Computed values

triclinic TlTaH2Cl8 (space group P-1, #2) by DFT-HSE06 -> computed min. direct gap 3.55 eV, bandgap calculated with spin–orbit coupling (SOC) 3.48 eV, computed smallest direct gap including spin–orbit coupling (SOC) 3.48 eV
rhombohedral BaHf(BO3)2 (space group R-3c, #167) by DFT-HSE06 -> computed min. direct gap 6.59 eV, bandgap calculated with spin–orbit coupling (SOC) 6.58 eV, computed smallest direct gap including spin–orbit coupling (SOC) 6.58 eV